magnesium titanium carbide (MgTi2C) (R-3m, No. 166) / PBEsol+DMFT / electronic specific-heat coefficient γ: 6.648 mJ/(mol K²)
intermetallic LaGa2 (P6/mmm, No. 191) / r2SCAN meta-GGA / hull distance: 0.0 meV per atom / cohesive energy: 4.02 eV per atom / total density of states (TDOS) at EF: 0.45 per eV per atom / bare Sommerfeld coefficient: 3.21 mJ/(mol K²) / mass per unit volume: 6.44 g/cc; vs experimental value: Sommerfeld coefficient 5.1 mJ/(mol K²) (specific heat)